vdW-DF3-opt2 gives Cr$_2$GeC MAX phase (remark: in its own antiferromagnetic order) a net moment of 0.00 μB per formula unit.
DFT (r2SCAN) gives CaGa$_3$ (space group Pm-3m, #221) a net moment of 0.00 μB per formula unit.
DFT (r2SCAN) gives TcAl (space group P4/mmm, #123) a net moment of 0.00 μB per formula unit.
r2SCAN+rVV10 gives Tl$_4$BaSe$_7$ (space group P4/mbm, #127) a net moment of 0.00 μB per formula unit.